DFT results

1. tetragonal Bi₂CmO₄I (P4/mmm): HSE06 theoretical Eg 2.07 eV
2. cubic ZnGa₂O₄(100)/cubic PbS(100) stack: r²SCAN+rVV10 shortest nearest-neighbour distance across the interface 2.23 Å, potential step due to the interface dipole 1.37 eV
3. CsKNb2O6 (R3m): LDA average high-frequency dielectric constant 5.050, direction-averaged n(0) 2.247, refractive index difference ne − no -0.177
4. trigonal AgGeF₃ (P3): r²SCAN+rVV10 volume 14.0 Å³/atom
5. orthorhombic In₂GaAl₃Sb₆ (C222): PBEsol polycrystalline longitudinal sound velocity 4.107 km s⁻¹, speed of sound (shear waves, polycrystal) 2.285 km s⁻¹, Debye temperature from elastic constants 241.9 K
6. Pnma NiSi(001) on P-3m1 Cs2PtC2(10-10): r²SCAN+rVV10 shortest nearest-neighbour distance across the interface 2.32 Å, potential step due to the interface dipole 3.01 eV
7. tetragonal Sr₂SSe (P4/mmm), (110) in-plane biaxial strain of -2.25%, no out-of-plane cell relaxation: RS-DDH theoretical lowest direct bandgap 3.483 eV
8. monoclinic PdTeSe (P2₁/c), uniaxial [010] strain of -0.8%: rVV10 lowest optical-branch frequency at the BZ center (negative for an imaginary mode) 48.16 cm-1
9. YIr2B2C (I4/mmm), (112) surface: r2SCAN E_surf 1.70 J m-2
10. monoclinic RbPTeSe₃ (C2/m): r²SCAN+rVV10 D(EF) 0.30 per eV per atom
11. omeiite (OsAs₂), calculated at 600 K: r2SCAN 50% quantile of the κL-weighted phonon frequency distribution for a 100 nm grain size 114 cm-1, 90% quantile of the κL-weighted phonon frequency distribution for a 100 nm grain size 213 cm-1
12. tetragonal TaRu₂In (P4/mmm): MACE-MPA-0 (machine-learned potential) volume 16.4 Å³/atom